{"compound": "CrMnRuSb", "space_group": "F4̄3m, #216", "method": "r2SCAN meta-GGA", "minimum Cr–Sb interatomic distance [Å]": 2.71, "minimum Mn–Ru interatomic distance [Å]": 2.71}